First-principles data

formula & space group & functional & result & lab value \\
\hline
LiPd (10-10) [P-6m2]/MgO (100) [Fm-3m] stack & - & r2SCAN+rVV10 & d_min (film–substrate) 1.99 Å & - \\
Hf2NbTe2 & I4/mmm, tetragonal & r2SCAN+rVV10 & Hf 5d partial density of states at the Fermi level per eV per Hf atom 0.52; Nb 4d partial density of states at the Fermi level per eV per Nb atom 0.72; Te 5s partial density of states at the Fermi level per eV per Te atom 0.011; Te 5p partial density of states at the Fermi level per eV per Te atom 0.13 & - \\
ZrCoP & Pnma & r2SCAN & dω/dP of the highest-frequency phonon 3.3 cm-1/GPa; Grüneisen parameter of the highest-frequency mode 1.68; lowest Grüneisen parameter among modes from 50 cm-1 upward 1.41; bulk modulus (K) 205 GPa & - \\
gamma-MoC & P-6m2, hexagonal & WC+SOC & calculated band gap 0.00 eV & MoC (NaCl type, Fm-3m): band gap = 0 eV (a metal, no gap) \\
ZrO2 (100) [P4_2/nmc]/GeS (001) [Pnma] heterostructure & - & r2SCAN+rVV10 with HSE06 band edges & VBO (ZrO2 relative to GeS) -2.66 eV; CBO (ZrO2 relative to GeS) 1.35 eV & - \\
rhombohedral Sb2Te3 & R-3m, rhombohedral & PBE, Reuss's bound, as under hydrostatic pressure & bulk modulus B 11 GPa & bulk modulus = 44.8 GPa (single crystal) \\
SnS2 & Fd-3m & r2SCAN & C11 72.1 GPa; C12 31.0 GPa; C44 38.4 GPa & - \\
Hf2CrNi & P4/mmm, tetragonal & r2SCAN & avg. Bader vol. (Hf) 15.3 Å^3; avg. Bader vol. (Cr) 17.3 Å^3; avg. Bader vol. (Ni) 17.6 Å^3 & - \\